DFT results

We ran r2SCAN on Au1 Ru1 Ta1 (space group I4mm, #107) and found that its real part of the dielectric function at 633 nm is 32 and its ε2 at 633 nm is 22. When Cu2 S1 Te2 Zr1(4 0 -1) surface (space group C2/m, #12) (outermost layer Te, subsurface a half layer of Cu and Te) is calculated with r2SCAN, the perpendicular relaxation of the outermost tellurium atoms away from the slab's central plane is 0.07 Å. When Cu2 Rh1 Sr8 (space group C2/m, #12) is calculated with r²SCAN+rVV10, the free-carrier plasma frequency is 1.82 eV, the r.m.s. Fermi speed is 3.12 ×10⁵ m/s, the ρ·λ is 50.5 ×10⁻¹⁶ Ω m², the ħω_p,min is 1.69 eV, the largest principal plasma frequency is 1.93 eV and the resistivity–mean free path product along the best axis is 44.9 ×10⁻¹⁶ Ω m². When Ca1 Mg1 (space group Pm-3m, #221) is calculated with MS-B86bl, the calculated bandgap is 0.00 eV. We ran r2SCAN on Na1 S8 V5 (space group Cm, #8) and found that its mean Bader atomic volume of sodium is 10.9 Å³, its mean Bader atomic volume of vanadium is 9.5 Å³ and its mean Bader atomic volume of sulfur is 24.1 Å³. When Ca1 Se2 Y1 (space group P4/mmm, #123) is calculated with r2SCAN, the net magnetic moment μ is 0.00 μB/atom. We ran r2SCAN on Co1 Fe1 Ni3 (space group Cmcm, #63) and found that its mean Bader atomic volume of iron is 10.2 Å³, its mean Bader atomic volume of cobalt is 10.7 Å³ and its mean Bader atomic volume of nickel is 11.1 Å³. We ran r2SCAN on Fe1 Ge1 Sc1(11-21) surface (space group P-62m, #189) (outermost layer Fe, subsurface Ge) and found that its workfunction is 4.19 eV. When SnTaO3 (space group C2) is calculated with HSE06 + spin-orbit coupling, the intrinsic thermopower at 300 K is -47 μV K⁻¹, the intrinsic thermopower at 600 K is -71 μV K⁻¹ and the intrinsic thermopower at 900 K is -82 μV K⁻¹. In experiments on Al1 P1 (F-43m), the zone-centre LO phonon is 62 meV (listed as maximum phonon energy) and the Debye temperature is 687 K (300 K). When Al1 P1 (space group P4_2/mnm, #136) is calculated with r2SCAN, the maximum phonon frequency is 521 cm⁻¹, the maximum longitudinal phonon frequency at the Gamma point is 521 cm⁻¹, the average phonon frequency is 302 cm⁻¹, the Debye temperature from the mean phonon frequency is 579 K, the widest phononic band gap is 0 cm⁻¹ and the zero-point vibrational energy (ZPVE) is 56.1 meV atom⁻¹. When niobium on the silver site in Ag3 Nb1 S2 Se2 (space group Cmm2, #35) (2a site at (0, 0, 0)) is calculated with r²SCAN+rVV10 with HSE06 band edges (remark: further charges may be stable), the E_ZPL (electron capture, initial charge +1) is 1.50 eV, the Franck–Condon relaxation energy on electron trapping by the +1 charge state is 0.04 eV, the photoluminescence peak energy for radiative recombination of a conduction-band electron with the defect in charge state +1 is 1.46 eV and the emission linewidth at 300 K for electron capture by the +1 charge state is 0.11 eV. When Pb3Sn2S2Te3 (space group R3m) is calculated with r²SCAN0, the calculated bandgap is 1.24 eV.